{"compound": "orthorhombic In₃Te", "space_group": "Pmmn", "method": "r2SCAN+rVV10", "energy above hull [meV/atom]": 137, "cohesive energy [eV/atom]": 2.69, "states at Fermi level [per eV per atom]": 0.36, "unenhanced Sommerfeld coefficient [mJ/(mol K²)]": 3.40, "density [g/cm³]": 6.95, "formation energy with spin-orbit coupling [eV/atom]": -0.079}
{"compound": "monoclinic La₃Au₂Sn₂", "space_group": "C2/m", "method": "r²SCAN", "energy above hull [meV/atom]": 22, "cohesive energy [eV/atom]": 4.51, "states at Fermi level [per eV per atom]": 0.79, "unenhanced Sommerfeld coefficient [mJ/(mol K²)]": 12.95, "density [g/cm³]": 8.53, "formation energy with spin-orbit coupling [eV/atom]": -0.928}